## rhombohedral FeTi₃S₆ [R3̄, rhombohedral]
SevenNet-0 (machine-learned potential) results
volume of the conventional unit cell (hexagonal axes, Z = 3): 490.7 Å³

## rhombohedral Ti₅LaBa₄H₆O₉ [R3m, rhombohedral]
DFT-r2SCAN results
volume of the conventional unit cell (hexagonal axes): 991.5 Å³
number of atoms in the cell: 75
volume per atom: 13.22 Å³

## tetragonal GaNi₃ [I4/mmm, tetragonal]
DFT-r2SCAN results
volume of the conventional unit cell: 88.45 Å³
number of atoms in the cell: 8

## orthorhombic PbSe [Cmcm, orthorhombic]
vdW-DF-cx results
volume of the conventional unit cell (Z = 4): 229.2 Å³
volume per atom: 28.64 Å³

## hexagonal AlAg [P6̄m2, hexagonal]
DFT-PBE results
volume of the conventional unit cell: 33.89 Å³
number of formula units Z: 1

## cubic Ti₃Ga₂Ca₃O₁₂ [Ia3̄d, cubic]
DFT-r2SCAN results
volume of the conventional unit cell: 1928 Å³
number of atoms in the cell: 160
volume per atom: 12.05 Å³

## AlB7N8 [Pmm2]
PBE+D3(BJ) results
volume of the conventional unit cell: 155.3 Å³
number of atoms in the cell: 16

## orthorhombic ZnAgF₃ [Pnma, orthorhombic]
SevenNet-0 (machine-learned potential) results
volume of the conventional unit cell: 266.0 Å³
number of formula units Z: 4

## monoclinic In₃ZnLa₂ [Cm, monoclinic]
SevenNet-0 (machine-learned potential) results
volume of the conventional unit cell (Z = 2): 328.1 Å³
volume per atom: 27.34 Å³

## monoclinic Zn₇GeS₁₆H₁₆ [C2, monoclinic]
DFT-r2SCAN results
volume of the conventional unit cell (Z = 2): 1394 Å³
volume per atom: 17.43 Å³

## PrBO3 [Pnma]
r2SCAN+rVV10 results
volume of the conventional unit cell: 237.2 Å³
number of formula units Z: 4

## monoclinic NiCo₅ [C2/m, monoclinic]
DFT-r2SCAN results
volume of the conventional unit cell (Z = 2): 129.0 Å³

## RuCoAl [Cmcm]
PET-OMat-S (machine-learned potential) results
volume of the conventional unit cell: 156.2 Å³
number of atoms in the cell: 12
volume per atom: 13.02 Å³

## ferroelectric LiTaO3 [R3c]
DFT-PBEsol results
volume of the conventional unit cell (hexagonal axes): 315.8 Å³
number of formula units Z: 6

## tetragonal TaCsN₂ [I4̄2d, tetragonal]
DFT-HSE06 results
volume of the conventional unit cell: 340.8 Å³
number of formula units Z: 4

## monoclinic Ga₂Li₂Se₃Te [C2, monoclinic]
DFT-PBEsol results
volume of the conventional unit cell: 391.1 Å³
number of atoms in the cell: 16

## CeCoCu [Pnma]
DFT-r2SCAN results
volume of the conventional unit cell: 195.1 Å³
number of formula units Z: 4

## Ni3B [Pnma]
DFT-r2SCAN results
volume of the conventional unit cell (16 atoms): 146.4 Å³

## hexagonal Sc₂CBi [P6₃/mmc, hexagonal]
DFT-r2SCAN results
volume of the conventional unit cell: 150.5 Å³
number of formula units Z: 2

## HfZr2Fe4As4 [Pm]
DFT-r2SCAN results
volume of the conventional unit cell: 184.4 Å³
number of formula units Z: 1
volume per atom: 16.76 Å³

## cubic TbN [Fm3̄m, cubic]
DFT-r2SCAN results
volume of the conventional unit cell: 119.8 Å³
number of formula units Z: 4

## orthorhombic RuSc₂BiO₈ [Cmmm, orthorhombic]
DFT-r2SCAN results
volume of the conventional unit cell: 292.1 Å³
number of atoms in the cell: 24

## trigonal Ga₄TeSe₂S [P3m1, trigonal]
PBE+D3(BJ) results
volume of the conventional unit cell (8 atoms): 199.4 Å³

## MgB2O4 [P21/c]
DFT-r2SCAN results
volume of the conventional unit cell (Z = 8): 444.1 Å³
volume per atom: 7.930 Å³

## Heusler ScPd2In [Fm-3m]
DFT-r2SCAN results
volume of the conventional unit cell (16 atoms): 278.6 Å³

## NdFe2SiC [Cmcm]
DFT-PBE results
volume of the conventional unit cell: 279.6 Å³
number of atoms in the cell: 20
volume per atom: 13.98 Å³

## tetragonal CuHfGe [I4/mmm, tetragonal]
DFT-r2SCAN results
volume of the conventional unit cell (12 atoms): 190.1 Å³
volume per atom: 15.84 Å³

## tetragonal Au₂Zr₈InMg [I4/mmm, tetragonal]
DFT-HSE06 results
volume of the conventional unit cell (24 atoms): 527.4 Å³

## Zr4RuCu3 [P4/mmm]
DFT-r2SCAN results
volume of the conventional unit cell: 138.2 Å³
number of atoms in the cell: 8
volume per atom: 17.28 Å³

## tetragonal ZrNi₂Ge₂ [I4/mmm, tetragonal]
DFT-r2SCAN results
volume of the conventional unit cell (Z = 2): 146.5 Å³

## tetragonal Zr₂Si [I4/mmm, tetragonal]
DFT-r2SCAN results
volume of the conventional unit cell (Z = 4): 233.9 Å³
volume per atom: 19.49 Å³

## monoclinic La₅Ca [C2/m, monoclinic]
DFT-r2SCAN results
volume of the conventional unit cell: 453.4 Å³
number of atoms in the cell: 12